[r2SCAN] TaMo (Pm-3m): magnetic moment per formula unit = 0.00 μB
[LDA] Mo3VS8 (P-6m2): magnetic moment per formula unit = 0.00 μB
[r²SCAN+rVV10] La3Ni4Al7 (C2/m): magnetic moment per formula unit = 0.00 μB
[r²SCAN+rVV10] LaCuSiTe4 (I222): magnetic moment per formula unit = 0.00 μB